{"compound": "orthorhombic Ba3Ir", "space_group": "Cmcm", "method": "optB86b-vdW", "unit cell volume [Å³]": 640.2, "number of formula units Z": 4}
{"compound": "cubic Pd", "space_group": "Fd-3m", "method": "EAM (force field)", "unit cell volume [Å³]": 372.9, "number of atoms in the cell": 24}
{"compound": "TaNbS5", "space_group": "I4mm", "method": "PET-OMAD-S (machine-learned potential)", "unit cell volume (Z = 2) [Å³]": 469.0}
{"compound": "rhombohedral ZnInPTe", "space_group": "R3m", "method": "PBEsol", "unit cell volume (hexagonal axes, Z = 3) [Å³]": 319.5, "volume per atom [Å³]": 26.62}
{"compound": "CaMgNi4", "space_group": "F-43m", "method": "PBEsol", "unit cell volume [Å³]": 329.5, "number of formula units Z": 4}
{"compound": "orthorhombic RbP4N7", "space_group": "Pnma", "method": "r²SCAN", "unit cell volume [Å³]": 574.6, "number of formula units Z": 4}
{"compound": "Cu2MnAl Heusler alloy", "space_group": "Fm-3m", "method": "r²SCAN+D3", "unit cell volume [Å³]": 202.1, "number of atoms in the cell": 16, "volume per atom [Å³]": 12.63}
{"compound": "spinel Sn3N4", "method": "SevenNet-l3i5+D3(BJ) (machine-learned potential)", "unit cell volume [Å³]": 748.1, "number of formula units Z": 8, "volume per atom [Å³]": 13.36}